{"formula": "WC-type ZrSe", "sg": "No. 187", "xc": "HISS", "lowest optical-branch frequency at the BZ center (negative for an imaginary mode) [cm⁻¹]": 244.8}
{"formula": "YAgAl", "sg": "C2/m", "xc": "DFT (r2SCAN)", "mean atoms-in-molecules (AIM) basin volume for Y [Å3]": 16.8, "mean atoms-in-molecules (AIM) basin volume for Ag [Å3]": 28.2, "mean atoms-in-molecules (AIM) basin volume for Al [Å3]": 19.6}
{"formula": "PdPtAl2", "sg": "P21", "xc": "DFT (r2SCAN)", "calculated band-gap energy (incl. SOC) [eV]": 0.00}
{"formula": "Rb2MgCl4", "sg": "I4/mmm", "xc": "r2SCAN+rVV10", "m_e* in the ab plane [m_0]": 0.41, "effective mass of electrons along the crystallographic c axis [m_0]": 0.44}
{"formula": "β-AlGaO3/β-Ga2O3 on β-AlGaO3(001)", "xc": "a dielectric-dependent hybrid + spin-orbit coupling", "remark": "this method failed a lab check: barrier for holes", "valence band step from the second layer to the first layer [eV]": -0.0990}
{"formula": "HgNbSe₃", "sg": "No. 4", "xc": "r2SCAN+rVV10", "total magnetic moment per atom [μB/atom]": 0.0}
{"formula": "CaZn₂P₂ (101̄1) [P3̄m1] on top of KHoS₂ (101̄1) [R3̄m], fit 2", "xc": "r2SCAN+rVV10", "work of separation W_sep [J m-2]": 0.676, "minimum atom–atom distance between film and substrate [Å]": 2.72, "interfacial dipole [eV]": 0.657}
{"formula": "Pt₃AgZn₄", "sg": "No. 47", "xc": "DFT (r2SCAN)", "optical dielectric constant (real part, 633 nm)": -7.4, "imaginary part of the dielectric function at 633 nm": 9.8}
{"formula": "Li₂CdSiSe₃Te", "sg": "No. 8", "xc": "DFT (r2SCAN)", "cell volume per atom [Å^3/atom]": 25}
{"formula": "InP (100)/Ti₅Si₃ interface", "xc": "r2SCAN with HSE06 band edges", "remark": "this method failed a lab check: a barrier's change between two contacts on one III–V crystal; this method failed a lab check: a barrier's change between two nitrides or other such compounds on Si or Ge", "n-type Schottky barrier [eV]": 0.51, "p-type Schottky barrier [eV]": 0.83}
{"formula": "CaAg₂SnTe₄", "sg": "No. 121", "xc": "hybrid DFT (HSE06)", "CBM effective mass [m_0]": 0.20}
{"formula": "Fe₂PtPd", "sg": "No. 123", "case": "(110) slab, 3.8 Å film", "xc": "DFT (r2SCAN)", "remark": "doubtful", "density of states N(E) averaged over approximately E_F ± 0.2 eV [states/eV per atom]": 0.863}
{"formula": "Ba₂InO", "sg": "No. 63", "xc": "r2SCAN+rVV10", "second-highest principal plasma energy divided by the highest": 0.38, "solar absorptance of a flat surface [%]": 53, "light transmittance τ_v of a layer of thickness 10 nm under daylight illumination [%]": 34, "quasi-static Q_LSPR (−ε_1/ε_2) at 633 nm": 0.00, "R(633 nm) [%]": 50, "reflectivity difference ΔR between polarisations at λ = 633 nm [points]": 9}
{"formula": "SrCa₃O₄", "sg": "No. 221", "case": "F substituting for O (F_O), site 3d at 0.5 0 0, in the growth that favours it most", "xc": "r2SCAN with HSE06 band edges", "formation energy (charge +1, Fermi level at VBM) [eV]": -3.36, "formation energy (charge 0, Fermi level at VBM) [eV]": 1.64}
{"formula": "Rb₂BaCr₂O₈", "sg": "No. 166", "xc": "DFT (r2SCAN)", "m_e* in the ab plane [m_0]": 4.7, "effective mass of electrons along the crystallographic c axis [m_0]": 4.4}
{"formula": "SrAgTeI", "sg": "No. 166", "xc": "r2SCAN+rVV10", "CBM effective mass [m_0]": 0.31}